Simulation summary

At the hybrid DFT (HSE06) level, amorphous Si–Ta–Y–O–N (18.8 at.% Si, 9.8 at.% Ta, 7.6 at.% Y, 44.7 at.% O and 19.2 at.% N) (remark: a learned potential made the glass) shows a calculated bandgap with tail states of 3.814 eV.

According to hybrid DFT (HSE06), amorphous Si89Sc11 oxide (remark: a learned potential made the glass) has a calculated bandgap with tail states of 6.198 eV.